Simulation summary

[DFT (r2SCAN)] Sm5Ge3C in P63/mcm: Bader partial charge averaged over Sm sites = 1.48 e, Bader partial charge averaged over Ge sites = -1.82 e, Bader partial charge averaged over C sites = -1.96 e
[r2SCAN+rVV10] a-SiO2-Y2O3-B2O3 (molar ratio 71.8:19.9:8.3) (remark: a learned potential made the glass): gravimetric density = 3.283 g/cm3, Young's modulus of elasticity = 84.152 GPa, mean cation coordination number = 4.659, average distance between bonded atoms = 1.907 Å, formation energy per atom = -3.199 eV atom⁻¹